First-principles data

Formula	Symmetry	Method	Result
trigonal KNaZrCl6	P-31c	r²SCAN+rVV10	volume of the unit cell 522.0 Å³; number of formula units Z 2
triclinic Zr2Mo2I5Cl9	P1	r²SCAN+U	cell volume 695.3 Å³; number of formula units Z 1; volume per atom 38.63 Å³